K₈Li₃₁Al₈O₃₂ [P1]
functional: r2SCAN
volume of the unit cell (Z = 1): 879.3 Å³